Computed values

According to DFT (r2SCAN), TlMo6S8 (R-3) has a N_6s(E_F) of Tl in states/(eV·Tl atom) of 0.076, a N_6p(E_F) of Tl in states/(eV·Tl atom) of 0.16, a N_4d(E_F) of Mo in states/(eV·Mo atom) of 1.13 and a N_3p(E_F) of S in states/(eV·S atom) of 0.34. According to r²SCAN+rVV10, monoclinic Ba4SnTeI2 (P2/m) has a N_5d(E_F) of Ba in states/(eV·Ba atom) of 0.14, a N_5s(E_F) of Sn in states/(eV·Sn atom) of 0.00, a N_5p(E_F) of Sn in states/(eV·Sn atom) of 0.39, a N_5s(E_F) of Te in states/(eV·Te atom) of 0.00, a N_5p(E_F) of Te in states/(eV·Te atom) of 0.002 and a N_5p(E_F) of I in states/(eV·I atom) of 0.005. At the DFT (r2SCAN) level, monoclinic Ba3Mg7Pt4 (C2/m) shows a N_5d(E_F) of Ba in states/(eV·Ba atom) of 0.65 and a N_5d(E_F) of Pt in states/(eV·Pt atom) of 0.14. At the DFT (r2SCAN) level, hexagonal SrCo3B2 (P6/mmm) shows a N_4d(E_F) of Sr in states/(eV·Sr atom) of 0.19, a N_3d(E_F) of Co in states/(eV·Co atom) of 0.43 and a N_2p(E_F) of B in states/(eV·B atom) of 0.15.